First-principles data

1. Sr4SeTeS2 (Cmmm): r2SCAN cell volume V 496.2 Å³, number of formula units Z 2, volume per atom 31.01 Å³
2. Y15Zr22N40 (R-3m): r2SCAN cell volume V (hexagonal axes) 3130 Å³, number of formula units Z 3, volume per atom 13.55 Å³
3. ScAlWO6 (P-31c): r2SCAN+D3(BJ)-ATM cell volume V 186.5 Å³, number of atoms in the cell 18
4. Ruddlesden-Popper Ba2SnO4 (I4/mmm): HSE06 cell volume V (Z = 2) 228.8 Å³, volume per atom 16.34 Å³
5. hexagonal ZnPdSr2Sb2 (P-6m2, no. 187): r2SCAN+rVV10 cell volume V (Z = 1) 163.4 Å³
6. monoclinic MoMnRb2N4 (C2, no. 5): r2SCAN cell volume V (Z = 4) 567.7 Å³
7. trigonal ZnHgSeTe (P3m1, no. 156): PBEsol cell volume V 339.0 Å³, number of formula units Z 3, volume per atom 28.25 Å³
8. cubic VKCs2Br6 (Fm-3m, no. 225): r2SCAN+U+rVV10 cell volume V 1402 Å³, number of formula units Z 4
9. orthorhombic SnCdPbTe3 (Imm2, no. 44): PET-OMat-S (machine-learned potential) cell volume V 389.6 Å³, number of formula units Z 2, volume per atom 32.47 Å³
10. trigonal NaKCsAs (P-3m1, no. 164): HSE06 cell volume V 301.6 Å³, number of formula units Z 2
11. orthorhombic NiCo5Mg12 (C222, no. 21): MACE-MPA-0 (machine-learned potential) cell volume V 619.6 Å³, number of atoms in the cell 36
12. tetragonal GaAu2Mg2 (P4/mbm, no. 127): PET-MAD-S 1.6 (machine-learned potential) cell volume V (10 atoms) 187.5 Å³, volume per atom 18.75 Å³